When Hg<sub>2</sub>PoTe [#10] is calculated with HSE06 with spin-orbit coupling, the HSE06+SOC band gap is 0.04 eV, the E<sub>inv</sub> (HSE06, negative for inverted bands) is 0.28 eV and the topologically nontrivial band gap calculated with HSE06 is 0.00 eV.